Crystal, Symmetry, Case, Method, Remark, Result
orthorhombic LiIn₂BiSeS, "Imm2, No. 44", -, DFT-HSE06, -, volume 28.7 Å³ per atom
hexagonal Sc₃Zr₃MnSb₂, "P-62m, No. 189", -, r²SCAN+SOC, -, magnetic anisotropy constant -0.22 MJ/m³; magnetic anisotropy energy -0.27 meV per magnetic atom; spin magnetisation 0.07 T
InPO4·2H2O, P21/c, -, r²SCAN shifted to the HSE06 gap, -, refractive index at 589 nm (perpendicular to the ab plane) 1.57; refractive index at 589 nm (along b) 1.59; refractive index at 589 nm (along a) 1.60
BiZrNbO6, P-31c, -, DFT-r2SCAN, has imaginary modes, electronic permittivity 5.59; refractive index 2.37; birefringence 0.120; reflectance below the gap 0.165; electronic polarisability 17.9 Å³ per formula unit; highest polar longitudinal frequency 694 cm-1
triclinic C₁₅H₁₅NSe₂, "P-1, No. 2", "C vacancy, site 2i at 0.19 0.49 0.4", r²SCAN+rVV10 with HSE06 band edges, -, transition level above valence band (+2/0) 0.37 eV; transition level below conduction band (+2/0) 3.42 eV
orthorhombic BaHo₂ZnO₅, "Pnma, No. 62", -, DFT-r2SCAN, -, hydrostatic bulk modulus 143 GPa
TiTa3C2, P3m1, -, PBEsol+DMFT, "doubtful: differences from other cells or methods may come from unequal k-meshes, smearings or other settings", largest lasting moment of a d shell in the paramagnet 0.108 μB; largest instantaneous moment of a d shell 1.539 μB; mass enhancement of the quasiparticles 1.045
cubic Ba₂GaTaO₆, "Fm-3m, No. 225", conduction-band electrons, HSE06+SOC, -, highest power factor over relaxation time (300 K) 16 ×10¹⁰ W/(m K² s); highest power factor over relaxation time (600 K) 41 ×10¹⁰ W/(m K² s); highest power factor over relaxation time (900 K) 55 ×10¹⁰ W/(m K² s)